Simulation summary

With r²SCAN, we obtain for orthorhombic LiIrPt₂ [#65] a volume of the unit cell of 112.4 Å³ and a number of atoms in the cell of 8.
With r2SCAN+rVV10, we obtain for Sr2GaOsO6 [R-3m] a volume of the unit cell (hexagonal axes, 60 atoms) of 716.4 Å³.
With MACE-MPA-0 (machine-learned potential), we obtain for trigonal Co₂AuCu₃Sn₆ [#149] a volume of the unit cell of 230.7 Å³ and a number of atoms in the cell of 12.
With r²SCAN, we obtain for orthorhombic BaSrAgCuO₄ [#47] a volume of the unit cell (Z = 1) of 119.8 Å³ and a volume per atom of 14.97 Å³.
With MACE-MPA-0 (machine-learned potential), we obtain for cubic Sn₂ZrPbO₆ [#225] a volume of the unit cell of 599.9 Å³ and a number of formula units Z of 4.
With r²SCAN, we obtain for tetragonal Zn₄Se₃S [#121] a volume of the unit cell of 350.4 Å³ and a number of formula units Z of 2.
With HSE06, we obtain for BeHgGe2P4 [Ama2] a volume of the unit cell (32 atoms) of 631.3 Å³.
Calculations on tetragonal ordered In₀.₇₅Ga₀.₂₅Te [#121] with PBEsol yield a volume of the unit cell (16 atoms) of 473.2 Å³.
Calculations on hexagonal Fr₃Bi [#194] with r²SCAN yield a volume of the unit cell of 499.1 Å³ and a number of formula units Z of 2.
With PBEsol, we obtain for cubic NaCdPbSb [#216] a volume of the unit cell of 437.0 Å³, a number of formula units Z of 4 and a volume per atom of 27.31 Å³.
With HSE06, we obtain for cubic TaPt [#221] a volume of the unit cell (Z = 1) of 33.48 Å³.
With PBEsol, we obtain for hexagonal VMoP₂ [#194] a volume of the unit cell (8 atoms) of 108.1 Å³.
Calculations on orthorhombic SrCuTaS₄ [#23] with r²SCAN yield a volume of the unit cell of 333.1 Å³ and a number of atoms in the cell of 14.
With r2SCAN+U, we obtain for AcBiNi2O6 [R3] a volume of the unit cell (hexagonal axes, Z = 3) of 378.0 Å³.
With MS-B86bl, we obtain for monoclinic KRbLaBiSe₄ [#10] a volume of the unit cell of 269.4 Å³, a number of formula units Z of 1 and a volume per atom of 33.68 Å³.
Calculations on Ta2MoNi [P4/mmm] with HSE06 yield a volume of the unit cell (Z = 1) of 61.74 Å³ and a volume per atom of 15.44 Å³.